orthorhombic CsNa2Sb (cesium sodium antimonide) [#59] was studied in r2SCAN+rVV10 shifted to the HSE06 gap, where its refractive index for 589 nm light polarised parallel to the a-axis equals 3.15, its refractive index along the b axis at 589 nm equals 3.05 and its c-axis refractive index at 589 nm equals 3.45.

Within r2SCAN+rVV10 shifted to the HSE06 gap, orthorhombic C5H5Br2N3 [#60] is found to have a refractive index for 589 nm light polarised parallel to the a-axis of 1.98, a refractive index along the b axis at 589 nm of 2.00 and a c-axis refractive index at 589 nm of 1.97.

Within r2SCAN+rVV10 shifted to the HSE06 gap, tetragonal TeO2F2 [#123] is found to have a refractive index at 589 nm (E ⊥ c) of 1.58 and a c-axis refractive index at 589 nm of 1.50.

rhombohedral RbTl2Al3F12 (rubidium thallium aluminum fluoride) [#166] was studied in r2SCAN shifted to the HSE06 gap, where its refractive index at 589 nm (E ⊥ c) equals 1.57 and its c-axis refractive index at 589 nm equals 1.56.

monoclinic Ho2Na2B2TeO10 [#14] was studied in r2SCAN shifted to the HSE06 gap, where its refractive index approximately perpendicular to (001) at a wavelength of 589 nm equals 1.77, its refractive index along the b axis at 589 nm equals 1.77 and its index of refraction at 589 nm along a principal axis tilted 6° from a equals 1.79.

monoclinic ScLaGeO5 [#15] was studied in r2SCAN shifted to the HSE06 gap, where its index of refraction at 589 nm along a principal axis tilted 7° from a equals 1.88, its refractive index approximately perpendicular to (001) at a wavelength of 589 nm equals 1.94 and its refractive index along the b axis at 589 nm equals 1.97.

CaInVCl6 [P312] was studied in r2SCAN+U+rVV10 shifted to the HSE06 gap, where its refractive index at 589 nm (E ⊥ c) equals 1.87 and its c-axis refractive index at 589 nm equals 2.05.

Within r2SCAN+rVV10 shifted to the HSE06 gap, monoclinic C10H10Br4 [#14] is found to have a refractive index at 15° from [001] at a wavelength of 589 nm of 1.80, an index of refraction at 589 nm along a principal axis tilted 28° from a of 1.92 and a refractive index along the b axis at 589 nm of 2.12.

Within r2SCAN+rVV10 shifted to the HSE06 gap, triclinic C11H13N5O6 [#2] is found to have a RI at 589 nm (vibration direction 33° from b) of 1.63, an index of refraction at 589 nm along a principal axis tilted 15° from a of 1.79 and a refractive index at 25° from [001] at a wavelength of 589 nm of 1.93.

Within r2SCAN shifted to the HSE06 gap, rhombohedral MgPdO3 (magnesium palladium oxide) [#161] is found to have a refractive index at 589 nm (E ⊥ c) of 3.38 and a c-axis refractive index at 589 nm of 3.52.

monoclinic CsYFeCl6 (cesium yttrium iron chloride) [#5] was studied in r2SCAN+U+rVV10 shifted to the HSE06 gap, where its refractive index at 25° from [001] at a wavelength of 589 nm equals 1.68, its refractive index along the b axis at 589 nm equals 1.69 and its index of refraction at 589 nm along a principal axis tilted 26° from a equals 1.69.

Within r2SCAN+U shifted to the HSE06 gap, PbVO3 [P4mm] is found to have a refractive index at 589 nm (E ⊥ c) of 2.26 and a c-axis refractive index at 589 nm of 2.41.

Within r2SCAN+rVV10 shifted to the HSE06 gap, trigonal KYMgCl6 (potassium yttrium magnesium chloride) [#163] is found to have a refractive index at 589 nm (E ⊥ c) of 1.68 and a c-axis refractive index at 589 nm of 1.66.

Within r2SCAN+rVV10 shifted to the HSE06 gap, monoclinic Tl3BiNp2S6 (thallium bismuth neptunium sulfide) [#12] is found to have a refractive index at 36° from [001] at a wavelength of 589 nm of 3.13, an index of refraction at 589 nm along a principal axis tilted 18° from a of 3.26 and a refractive index along the b axis at 589 nm of 3.28.

trigonal Tl3ScAs2O8 [#164] was studied in r2SCAN shifted to the HSE06 gap, where its refractive index at 589 nm (E ⊥ c) equals 2.11 and its c-axis refractive index at 589 nm equals 2.09.

Within r2SCAN shifted to the HSE06 gap, triclinic lithium pyrophosphate [#2] is found to have a RI at 589 nm (vibration direction 43° from b) of 1.53, an index of refraction at 589 nm along a principal axis tilted 42° from a of 1.54 and a refractive index at 43° from [001] at a wavelength of 589 nm of 1.55.